Crystal  Symmetry  Case  Theory  Remark  Result
hexagonal La3HfP5  P6_3/mcm  -  r²SCAN  -  energy of formation -1.46 eV per atom
Mg3Hg2ZnSe6  P3m1  -  GGA-PBEsol  -  volume 26.4 Å³ per atom
monoclinic GeNb2O6  Cc  W_Nb, site at 0.33 0.26 0.02, multiplicity 4, Wyckoff letter a  r²SCAN with HSE06 band edges  further charges may be stable  emission width at 300 K (hole capture at charge 0) 0.45 eV
hexagonal CaCu4Al6  P-6m2  -  r²SCAN  -  wavelength (dip in reflectance) 500 nm; reflectance (dip in reflectance) 62 %
monoclinic CaCrO(AsO4)  C2/c  -  r²SCAN+U  -  volume 11.9 Å³ per atom
tetragonal HfTiON2  I4mm  -  r²SCAN  -  energy above hull 116 meV/atom; cohesive energy 6.97 eV/atom; density 5.73 g/cm³; formation energy with spin-orbit coupling -2.273 eV/atom
Ta12W12Os5Au3  Im-3  (310) surface  r²SCAN  -  surface energy 3.12 J/m²
Ba2LaPaAs4  P2/m  -  r²SCAN+rVV10  -  electrons per atom (filled shells, Pa 5f) 1.6; band centre from the valence band top (filled shells, Pa 5f) -0.98 eV; electrons per atom (filled shells, As 4s) 1.6; band centre from the valence band top (filled shells, As 4s) -9.49 eV; electrons per atom (filled shells, As 4p) 4.1; band centre from the valence band top (filled shells, As 4p) -1.54 eV
Tl2MnBr5  P4/mmm  -  HSE  -  sizes of the largest moments within atomic spheres (Mn) 4.07 μB
monoclinic Bi2(SeO3)3 (bismuth(III) selenite)  P2_1/c  F_O, 4e site at (0.06, 0.05, 0.43), most favorable growth conditions for the defect  r²SCAN with HSE06 band edges  -  formation energy with Fermi level in mid gap 0.93 eV
KNa3Br4  Cmmm  -  r²SCAN+rVV10  -  field gradient Vzz (K) 0.42 ×10²¹ V/m²; field gradient's asymmetry (K) 0.85; quadrupole coupling size (K) 0.613 MHz; highest NQR line (K) 0.341 MHz
monoclinic Sr2CaPtO6  P2_1/c  -  r²SCAN  -  mean phonon frequency (Sr) 118 cm-1; mean phonon frequency (Ca) 256 cm-1; mean phonon frequency (Pt) 202 cm-1; mean phonon frequency (O) 387 cm-1
monoclinic Sc6Si2PSe3  C2/m  -  r²SCAN  -  electrons per atom (filled shells, Se 4p) 4.8; band centre from the Fermi level (filled shells, Se 4p) -4.44 eV
monoclinic SrCo3O6  C2/m  -  r²SCAN+U  -  gap slope with pressure -18.9 meV/GPa; computed gap slope with log volume 2.24 eV; computed least direct gap slope with log volume 2.02 eV; log moment slope with log volume 2.14; hydrostatic bulk modulus 119 GPa
Cd contact to GaP(110)  -  -  r²SCAN with HSE06 band edges  this method failed a lab check: a barrier's change between two contacts on one III–V crystal; this method failed a lab check: a barrier's change between two nitrides or other such compounds on Si or Ge  electron barrier 1.56 eV; hole barrier 0.67 eV
orthorhombic Sc3GeTe2 (010) surface  Fddd  8.5 Å slab  GGA-PBEsol  -  surface energy 0.64 J/m²